Calculated properties

- rutile GeO2 (P42/mnm), Al on Ge's site next to As on Ge's site: PBE0 pairing energy for (Al_Ge-As_Ge)⁰ from Al_Ge⁻ + As_Ge⁺ (positive means attraction) 0.45 eV
- zinc-blende GaP, Si_Ga–V_Ga: DFT-r2SCAN (remark: Si_Ga–v_Ga can rearrange into a lower defect; v_Ga can rearrange into a lower defect) pairing energy for (Si_Ga-V_Ga)⁺ from Si_Ga⁺ + V_Ga⁰ (positive means attraction) 0.15 eV, pairing energy for (Si_Ga-V_Ga)⁰ from Si_Ga⁺ + V_Ga⁻ (positive means attraction) 0.60 eV, pairing energy for (Si_Ga-V_Ga)⁻ from Si_Ga⁺ + V_Ga²⁻ (positive means attraction) 0.83 eV, pairing energy for (Si_Ga-V_Ga)²⁻ from Si_Ga⁺ + V_Ga³⁻ (positive means attraction) 1.07 eV
- InGaZnO4 (#10), W_In–F_i, long-range-ordered alloy: DFT-HSE06 (remark: F_i can rearrange into a lower defect) pairing energy for (W_In-F_i)⁺ from W_In²⁺ + F_i⁻ (positive means attraction) 1.19 eV
- monoclinic HfO2, Nb_Hf–V_O: DFT-r2SCAN pairing energy for (Nb_Hf-V_O)³⁻ from Nb_Hf⁻ + V_O²⁻ (positive means attraction) 0.66 eV
- zinc-blende GaAs (#216), Zn_Ga–H_i: DFT-HSE06 pairing energy for p-type limit, EF = Ev (positive means attraction) 0.74 eV, pairing energy for EF = Ev + Eg/2 (positive means attraction) 0.74 eV, pairing energy for n-type limit, EF = Ec (positive means attraction) -0.14 eV, pairing energy for neutral pair from neutral constituents (positive means attraction) 2.09 eV
- bixbyite In2O3, C_O–V_O: PBE0 (remark: C_O–v_O(+6) may not be converged; the host may rearrange around C_O(+4)) pairing energy for (C_O-V_O)⁶⁺ from C_O⁴⁺ + V_O²⁺ (positive means attraction) -1.61 eV
- θ-Al2O3, Ga_Al–N_O: PBE0 pairing energy for (Ga_Al-N_O)³⁺ from Ga_Al⁰ + N_O³⁺ (positive means attraction) -0.64 eV, pairing energy for (Ga_Al-N_O)⁺ from Ga_Al⁰ + N_O⁺ (positive means attraction) 0.29 eV, pairing energy for (Ga_Al-N_O)⁰ from Ga_Al⁰ + N_O⁰ (positive means attraction) 0.26 eV, pairing energy for (Ga_Al-N_O)⁻ from Ga_Al⁰ + N_O⁻ (positive means attraction) 0.31 eV
- HfZrO4 (#7), V_Zr–H_i, long-range-ordered alloy: DFT-HSE06 (remark: the host may rearrange around v_Zr–H_i(0); v_Zr(0) can rearrange into a lower defect; the host may rearrange around v_Zr(0); v_Zr can rearrange into a lower defect) pairing energy for neutral pair from neutral constituents (positive means attraction) 5.26 eV
- β-Ga2O3 (C2/m), Li on Ga's site next to Li on Ga's site: PBE0 (remark: the host may rearrange around Li_Ga–Li_Ga(+2)) pairing energy for (Li_Ga-Li_Ga)²⁺ from Li_Ga⁺ + Li_Ga⁺ (positive means attraction) 1.78 eV
- CaF2 (#225), V_F–H_i: DFT-r2SCAN (remark: the atom fills the vacancy) pairing energy for (V_F-H_i)⁰ from V_F⁺ + H_i⁻ (positive means attraction) 2.32 eV
- hexagonal GaN, As_N–Mn_Ga: DFT-r2SCAN pairing energy for (As_N-Mn_Ga)²⁺ from As_N⁰ + Mn_Ga²⁺ (positive means attraction) 1.06 eV, pairing energy for (As_N-Mn_Ga)⁺ from As_N⁰ + Mn_Ga⁺ (positive means attraction) 1.06 eV, pairing energy for (As_N-Mn_Ga)⁰ from As_N⁰ + Mn_Ga⁰ (positive means attraction) 0.87 eV, pairing energy for (As_N-Mn_Ga)⁻ from As_N⁰ + Mn_Ga⁻ (positive means attraction) 0.07 eV
- diamond cubic Si (#227), N_Si–Te_Si: DFT-HSE06 pairing energy for p-type limit, EF = Ev (positive means attraction) 1.29 eV, pairing energy for EF = Ev + Eg/2 (positive means attraction) 2.32 eV, pairing energy for n-type limit, EF = Ec (positive means attraction) 2.14 eV, pairing energy for neutral pair from neutral constituents (positive means attraction) 2.35 eV
- cubic diamond (C), Mg_C–H_i: DFT-HSE06 pairing energy for (Mg_C-H_i)⁺ from Mg_C⁰ + H_i⁺ (positive means attraction) 3.26 eV, pairing energy for (Mg_C-H_i)⁰ from Mg_C⁰ + H_i⁰ (positive means attraction) 3.61 eV, pairing energy for (Mg_C-H_i)⁻ from Mg_C⁻ + H_i⁰ (positive means attraction) 3.70 eV
- α-quartz SiO2 (P3221), As on Si's site next to B on Si's site: DFT-HSE06 (remark: the host may rearrange around As_Si–B_Si(-2)) pairing energy for n-type limit, EF = Ec (positive means attraction) -0.50 eV
- 2H-MoS2, Re_Mo–H_i: DFT-HSE06 (remark: the donor level of Re_Mo is probably too deep) pairing energy for p-type limit, EF = Ev (positive means attraction) -0.51 eV, pairing energy for EF = Ev + Eg/2 (positive means attraction) 0.25 eV, pairing energy for neutral pair from neutral constituents (positive means attraction) 0.77 eV
- monoclinic ZrO2 (P21/c), Nb on Zr's site next to Sc on Zr's site: PBE0 pairing energy for (Nb_Zr-Sc_Zr)⁺ from Nb_Zr⁺ + Sc_Zr⁰ (positive means attraction) 0.10 eV, pairing energy for (Nb_Zr-Sc_Zr)⁰ from Nb_Zr⁺ + Sc_Zr⁻ (positive means attraction) 0.26 eV, pairing energy for (Nb_Zr-Sc_Zr)⁻ from Nb_Zr⁰ + Sc_Zr⁻ (positive means attraction) 0.04 eV, pairing energy for (Nb_Zr-Sc_Zr)²⁻ from Nb_Zr⁻ + Sc_Zr⁻ (positive means attraction) -0.16 eV